Calculated properties

formula; symmetry; theory; formation energy [eV per atom]
Li2MgCdSb2; I-42d; rev-vdW-DF2; -0.49
NSF; P1; r2SCAN+D4; -0.51